Calculated properties

Within a learned potential, on slabs that it relaxed and DFT didn't, Mn4BBi2 (I4/mcm) is found to have an average surface energy of the equilibrium crystal shape from slabs relaxed with a machine-learned potential rather than DFT of 0.84 J m⁻², an area fraction of the dominant facet family in the Wulff shape (MLIP-relaxed slabs, no DFT relaxation) of 61 %, a Wulff shape flatness (MLIP-relaxed slabs, no DFT relaxation) of 1, an elongation of the Wulff construction from slabs optimized with a machine learning interatomic potential but not with DFT of 1.49 and a Wulff shape sphericity (MLIP-relaxed slabs, no DFT relaxation) of 0.88. hexagonal HfPtAl intermetallic (P-62m, #189) was studied in a learned potential, on slabs that it relaxed and DFT didn't, where its average surface energy of the equilibrium crystal shape from slabs relaxed with a machine-learned potential rather than DFT equals 2.21 J m⁻², its area fraction of the dominant facet family in the Wulff shape (MLIP-relaxed slabs, no DFT relaxation) equals 45.4 %, its Wulff shape flatness (MLIP-relaxed slabs, no DFT relaxation) equals 1.01, its elongation of the Wulff construction from slabs optimized with a machine learning interatomic potential but not with DFT equals 1 and its Wulff shape sphericity (MLIP-relaxed slabs, no DFT relaxation) equals 0.97. Within a learned potential, on slabs that it relaxed and DFT didn't, orthorhombic Cs2 Mg1 S2 Se2 Sn1 (P2_12_12, #18) is found to have an average surface energy of the equilibrium crystal shape from slabs relaxed with a machine-learned potential rather than DFT of 0.36 J m⁻², an area fraction of the dominant facet family in the Wulff shape (MLIP-relaxed slabs, no DFT relaxation) of 31 %, a Wulff shape flatness (MLIP-relaxed slabs, no DFT relaxation) of 1.05, an elongation of the Wulff construction from slabs optimized with a machine learning interatomic potential but not with DFT of 1.59 and a Wulff shape sphericity (MLIP-relaxed slabs, no DFT relaxation) of 0.86.